Computed values

Calculations on Pt4AgTi5 [Pmmm] with HISS yield a volume of the unit cell of 153.6 Å³ and a number of formula units Z of 1.
Calculations on B4N3As [P3m1] with PET-OMat-S (machine-learned potential) yield a volume of the unit cell (8 atoms) of 60.56 Å³ and a volume per atom of 7.570 Å³.
With HSE06, we obtain for CdTe5 [P2/m] a volume of the unit cell (Z = 1) of 188.8 Å³.
Calculations on Ca2Ni6GeC [R-3m] with r2SCAN yield a volume of the unit cell (hexagonal axes, 30 atoms) of 417.0 Å³ and a volume per atom of 13.90 Å³.
With LDA, we obtain for Y8C3I9 [C2/m] a volume of the unit cell (Z = 2) of 1069 Å³.
Calculations on Pb2ZrSnO6 [Pmm2] with PBEsol yield a volume of the unit cell of 140.8 Å³ and a number of atoms in the cell of 10.
Calculations on Zr3TaO3NS4 [C2/m] with r2SCAN yield a volume of the unit cell of 818.4 Å³ and a number of atoms in the cell of 48.
With PET-OMat-S (machine-learned potential), we obtain for MnCd3O4 [Pmmm] a volume of the unit cell (Z = 1) of 105.2 Å³ and a volume per atom of 13.15 Å³.